scandium selenide (Sc₂Se₃) [No. 148] by r2SCAN -> G 34.1 GPa, modulus of elasticity 84.6 GPa, Poisson's ratio (μ) 0.24, density ρ 4.40 g cm⁻³, bulk modulus B 54.3 GPa, universal elastic anisotropy (AU) 0.02 [measured: Sc2Se3 (Sc2S3 type, orthorhombic, Fddd): density = 4.55 g/cm³ (298 K)]
lanthanum yttrium gold germanide (LaYAu₂Ge₂) [No. 156] by r2SCAN -> plasma frequency 1.34 eV, rms band velocity at the Fermi level 2.94 ×10⁵ m/s, resistivity–mean free path product (ρλ) 97.5 ×10⁻¹⁶ Ω m², smallest intraband plasma frequency 1.08 eV, ħω_p (max) 1.46 eV, ρ0λ along the best axis 88.2 ×10⁻¹⁶ Ω m²
P63/mmc Hf3Al3C5(0001) on Fm-3m CaS(100) by r2SCAN+rVV10 (remark: this method failed a lab check: work of separation) -> separation work 0.891 J/m²
ScVSb [I4/mmm] by HSE06 -> min. optical phonon freq. at Γ (imag. as negative) 65.11 cm⁻¹
CsTl2CuBr5 [I422] by r2SCAN+U+rVV10 -> absolute local spin moment on Cu including SOC 0.39 Bohr magnetons
Ca2AuCu [P4/mmm] by r2SCAN -> unit-cell edge length a 5.037 Å, unit-cell edge length c 3.592 Å
Ga3BN2P2 [P-4m2] by PBEsol (remark: without LO-TO splitting) -> highest Γ-point phonon frequency 709 cm⁻¹
TiW5Al2C4 [P3m1] by PET-OMAD-S (machine-learned potential) -> min. optical phonon freq. at Γ (imag. as negative) 43.61 cm⁻¹
technetium phosphide (TcP) [No. 62] by r2SCAN -> calculated bandgap 0.0 eV
Se₄SiZn₂ [No. 82] by r2SCAN -> G 28 GPa, modulus of elasticity 70 GPa
VRh5Pt6 [Immm] by r2SCAN -> product of resistivity and electron mean free path along the least favourable axis 9.56 ×10⁻¹⁶ Ω m², spin polarization of the current -6 %
TlCuAsO4 [C2/c] by r2SCAN+U -> thallium electric field gradient (Vzz) -12.1 ×10²¹ V/m², Tl quadrupolar asymmetry parameter ηQ 0.50, copper electric field gradient (Vzz) -8.74 ×10²¹ V/m², Cu quadrupolar asymmetry parameter ηQ 0.27, Cu quadrupolar coupling constant CQ (absolute value) 46.5 MHz, highest-frequency Cu NQR line 23.5 MHz
TlYMgCl6 [P-31c] by r2SCAN+rVV10 -> mean atomic volume 29 Å³ per atom
FeNaO₁₄Os₃Y₃ [No. 166] by r2SCAN+U -> net magnetization per magnetic atom after relaxation of the spin directions 0.00 Bohr magnetons
titanium copper germanide (TiCuGe₂) [No. 129], (112) slab, top layer Ge, then Ti₂Cu₂Ge₂ by r2SCAN -> E_surf 1.4 J/m²
calcite CCaO₃, (0001) slab, top layer half a plane of Ca, then CO₃, from the bulk band edges by HSE06 -> surface ionisation energy 6.7 eV
ScNi₅–SiGe(110) interface by r2SCAN with HSE06 band edges (remark: this method failed its lab check) -> electron injection barrier 0.62 eV, hole injection barrier 0.42 eV
barium iron titanium oxide (Ba₃Fe₂TiO₈) [No. 40] by r2SCAN+U -> energy above the convex hull 29 meV/atom, density ρ 5.78 g cm⁻³
Li5Ir6Al [Immm], on the lattice of Mg5Ir6Al by PBEsol -> DOS within ~0.4 eV of EF 1.032 states/eV per atom
zirconium titanium zinc carbide (Zr₂TiZnC) [No. 123] by r2SCAN -> Zr 4d PDOS per atom integrated over occupied states 3.2, occupied Zr 4d band center relative to the Fermi level -2.14 eV, Ti 3d PDOS per atom integrated over occupied states 2.8, occupied Ti 3d band center relative to the Fermi level -1.81 eV, Zn 3d PDOS per atom integrated over occupied states 9.9, occupied Zn 3d band center relative to the Fermi level -6.83 eV
calcium copper zinc silicide (Ca₂Cu₃ZnSi₄) [No. 115] by r2SCAN -> Zn quadrupolar coupling constant CQ (absolute value) 5.50 MHz, highest-frequency Zn NQR line 1.65 MHz
tetragonal O₂Zr, mobile holes (h⁺) by HSE06 + SOC -> Seebeck coefficient α for a doping density of 1e+18/cm³ at 900 K 904 μV/K, Seebeck coefficient α for a doping density of 1e+19/cm³ at 900 K 706 μV/K, Seebeck coefficient α for a doping density of 1e+20/cm³ at 900 K 507 μV/K, Seebeck coefficient α for a doping density of 1e+21/cm³ at 900 K 311 μV/K
TiPd6Au2 [C2/m] by r2SCAN -> titanium electric field gradient (Vzz) -0.77 ×10²¹ V/m², Ti quadrupolar asymmetry parameter ηQ 0.80, Ti quadrupolar coupling constant CQ (absolute value) 4.60 MHz, highest-frequency Ti NQR line 0.917 MHz
lithium cadmium chloride (Li₂CdCl₄) [No. 91] by HSE06 -> calculated smallest direct gap 5.51 eV